Simulation summary

r2SCAN+U predicts that MnSnO4 (space group Cmmm) has a conventional cell volume of 128.4 Å³ and a number of formula units Z of 2.
DFT-r2SCAN gives silica (space group P6222) a conventional cell volume of 122.9 Å³ and a number of formula units Z of 3.